Computed values

ZrRuIr₂ in No. 123 | r2SCAN | wavelength of the reflectance dip: 480 nm | reflectance at the local minimum of the reflection spectrum: 49 %